DFT results

r²SCAN+U and HSE06 predicts that Ba3Mo2O8 in C2 has a second-order elastic constant C11 of 75.7 GPa, a second-order elastic constant C12 of 37.4 GPa, a second-order elastic constant C13 of 36.8 GPa, a second-order elastic constant C22 of 91.1 GPa, a second-order elastic constant C23 of 46.8 GPa and a second-order elastic constant C33 of 132 GPa. r2SCAN predicts that Sc2RuGe2 in P4/mbm (remark: elastically unstable) has a second-order elastic constant C11 of 103 GPa, a second-order elastic constant C12 of 251 GPa, a second-order elastic constant C13 of 73.8 GPa, a second-order elastic constant C33 of 194 GPa, a second-order elastic constant C44 of 81.8 GPa and a second-order elastic constant C66 of 99.7 GPa. r²SCAN+rVV10 gives La6Bi5Sb in C2/m a second-order elastic constant C11 of 93.1 GPa, a second-order elastic constant C12 of 27.6 GPa, a second-order elastic constant C13 of 40.5 GPa, a second-order elastic constant C22 of 93.2 GPa, a second-order elastic constant C23 of 40.6 GPa and a second-order elastic constant C33 of 80.0 GPa. r2SCAN gives Ca2BiIrO6 in P2_1/c a second-order elastic constant C46 of 3.8 GPa. r2SCAN gives CaCrNiAs2 in I-4m2 a second-order elastic constant C11 of 141 GPa, a second-order elastic constant C12 of 45.2 GPa, a second-order elastic constant C13 of 47.1 GPa, a second-order elastic constant C33 of 85.1 GPa, a second-order elastic constant C44 of 10.3 GPa and a second-order elastic constant C66 of 52.2 GPa. r2SCAN predicts that BaCoRhGe2 in I-4m2 has a second-order elastic constant C11 of 135 GPa, a second-order elastic constant C12 of 46.5 GPa, a second-order elastic constant C13 of 46.8 GPa, a second-order elastic constant C33 of 70.4 GPa, a second-order elastic constant C44 of 47.4 GPa and a second-order elastic constant C66 of 58.8 GPa. r2SCAN predicts that SrS4O13 in C2/c has a second-order elastic constant C11 of 43.7 GPa, a second-order elastic constant C12 of 15.4 GPa, a second-order elastic constant C13 of 29.7 GPa, a second-order elastic constant C22 of 37.8 GPa, a second-order elastic constant C23 of 26.2 GPa and a second-order elastic constant C33 of 41.1 GPa. r²SCAN+U gives Ca3LaTi4O12 in Pm a second-order elastic constant C46 of -0.5 GPa. r2SCAN gives KHPO3F in P2_1 a second-order elastic constant C44 of 8.7 GPa, a second-order elastic constant C55 of 10.6 GPa, a second-order elastic constant C66 of 6.3 GPa, a second-order elastic constant C15 of -4.5 GPa, a second-order elastic constant C25 of -0.1 GPa and a second-order elastic constant C35 of -6.0 GPa. r2SCAN gives Sc4P3 in I-43d a second-order elastic constant C11 of 195 GPa, a second-order elastic constant C12 of 60.2 GPa and a second-order elastic constant C44 of 45.6 GPa. r2SCAN predicts that Hf2Zn3Ga in Fmmm has a second-order elastic constant C11 of 201 GPa, a second-order elastic constant C12 of 81.0 GPa, a second-order elastic constant C13 of 84.2 GPa, a second-order elastic constant C22 of 244 GPa, a second-order elastic constant C23 of 61.6 GPa and a second-order elastic constant C33 of 235 GPa. r2SCAN gives Y3Zr2TaN6 in C2/m a second-order elastic constant C44 of 172 GPa, a second-order elastic constant C55 of 171 GPa, a second-order elastic constant C66 of 157 GPa, a second-order elastic constant C15 of -21.8 GPa, a second-order elastic constant C25 of 22.1 GPa and a second-order elastic constant C35 of 0.5 GPa. r2SCAN predicts that Mg5ZnO6 in C2/m has a second-order elastic constant C44 of 110 GPa, a second-order elastic constant C55 of 110 GPa, a second-order elastic constant C66 of 128 GPa, a second-order elastic constant C15 of 24.3 GPa, a second-order elastic constant C25 of -23.7 GPa and a second-order elastic constant C35 of 0.2 GPa. r2SCAN gives PrMo6S8 in R-3 a second-order elastic constant C15 of 1.0 GPa. r2SCAN gives zinc-blende cadmium(II) sulfide a second-order elastic constant C11 of 72.9 GPa, a second-order elastic constant C12 of 54.6 GPa and a second-order elastic constant C44 of 25.8 GPa. r²SCAN+rVV10 predicts that Sr3Au2Bi2 in C2/m has a second-order elastic constant C11 of 77.3 GPa, a second-order elastic constant C12 of 26.9 GPa, a second-order elastic constant C13 of 29.9 GPa, a second-order elastic constant C22 of 73.1 GPa, a second-order elastic constant C23 of 26.7 GPa and a second-order elastic constant C33 of 67.6 GPa. r²SCAN+rVV10 predicts that La4SiAsTe2 in P2/m has a second-order elastic constant C46 of 20.4 GPa. r2SCAN gives LaMg2MnN4 in Pmn2_1 a second-order elastic constant C44 of 33.5 GPa, a second-order elastic constant C55 of 56.4 GPa and a second-order elastic constant C66 of 53.2 GPa. r2SCAN gives La2NiPtSi4 in Amm2 a second-order elastic constant C44 of 77.5 GPa, a second-order elastic constant C55 of 71.1 GPa and a second-order elastic constant C66 of 52.3 GPa. r2SCAN gives W3BC in Cmcm a second-order elastic constant C11 of 563 GPa, a second-order elastic constant C12 of 236 GPa, a second-order elastic constant C13 of 238 GPa, a second-order elastic constant C22 of 551 GPa, a second-order elastic constant C23 of 241 GPa and a second-order elastic constant C33 of 651 GPa. r2SCAN predicts that Ni4GeSi3 in P2_1/m has a second-order elastic constant C46 of 1.2 GPa. r2SCAN gives Sr2Cu2HfSe5 in C2/m a second-order elastic constant C11 of 80.1 GPa, a second-order elastic constant C12 of 35.2 GPa, a second-order elastic constant C13 of 41.5 GPa, a second-order elastic constant C22 of 123 GPa, a second-order elastic constant C23 of 25.8 GPa and a second-order elastic constant C33 of 69.1 GPa. r²SCAN+U gives SrMgNi(PO4)2 in P-1 a second-order elastic constant C44 of 58.0 GPa, a second-order elastic constant C55 of 51.0 GPa, a second-order elastic constant C66 of 56.1 GPa, a second-order elastic constant C14 of 10.6 GPa, a second-order elastic constant C15 of 15.9 GPa and a second-order elastic constant C16 of 7.0 GPa. r²SCAN+rVV10 gives Cu2BeGeTe4 in I-4 a second-order elastic constant C11 of 87.9 GPa, a second-order elastic constant C12 of 46.1 GPa, a second-order elastic constant C13 of 45.8 GPa, a second-order elastic constant C33 of 85.6 GPa, a second-order elastic constant C44 of 41.2 GPa and a second-order elastic constant C66 of 41.8 GPa. r2SCAN predicts that Y3GaSi in Cmmm has a second-order elastic constant C44 of 62.0 GPa, a second-order elastic constant C55 of 59.6 GPa and a second-order elastic constant C66 of 32.4 GPa. r²SCAN+U gives Sr4CoMn2O9 in P1 a second-order elastic constant C44 of 62.2 GPa, a second-order elastic constant C55 of 53.8 GPa, a second-order elastic constant C66 of 54.7 GPa, a second-order elastic constant C14 of 0.3 GPa, a second-order elastic constant C15 of -0.3 GPa and a second-order elastic constant C16 of -0.1 GPa. r2SCAN gives YSc5Al6 in Immm a second-order elastic constant C44 of 91.0 GPa, a second-order elastic constant C55 of 11.3 GPa and a second-order elastic constant C66 of 92.2 GPa. r2SCAN predicts that PZT 20/80 in Cmm2 has a second-order elastic constant C11 of 260 GPa, a second-order elastic constant C12 of 65.7 GPa, a second-order elastic constant C13 of 73.8 GPa, a second-order elastic constant C22 of 261 GPa, a second-order elastic constant C23 of 73.8 GPa and a second-order elastic constant C33 of 58.8 GPa. r2SCAN gives LaMg5Pd2 in Immm a second-order elastic constant C11 of 68.9 GPa, a second-order elastic constant C12 of 45.7 GPa, a second-order elastic constant C13 of 49.4 GPa, a second-order elastic constant C22 of 96.0 GPa, a second-order elastic constant C23 of 36.3 GPa and a second-order elastic constant C33 of 90.5 GPa. r²SCAN+rVV10 and r²SCAN gives selenium monosulfide in C2 a second-order elastic constant C11 of 34.9 GPa, a second-order elastic constant C12 of 2.4 GPa, a second-order elastic constant C13 of -1.0 GPa, a second-order elastic constant C22 of 18.5 GPa, a second-order elastic constant C23 of 16.3 GPa and a second-order elastic constant C33 of 26.8 GPa. r2SCAN predicts that Au7ZnAl2 in I4/mmm has a second-order elastic constant C11 of 166 GPa, a second-order elastic constant C12 of 89.6 GPa, a second-order elastic constant C13 of 117 GPa, a second-order elastic constant C33 of 169 GPa, a second-order elastic constant C44 of 36.0 GPa and a second-order elastic constant C66 of 5.3 GPa. r2SCAN predicts that Sr6Cu2Sn7 in C2/m has a second-order elastic constant C11 of 68.5 GPa, a second-order elastic constant C12 of 25.3 GPa, a second-order elastic constant C13 of 25.1 GPa, a second-order elastic constant C22 of 68.6 GPa, a second-order elastic constant C23 of 28.5 GPa and a second-order elastic constant C33 of 81.6 GPa.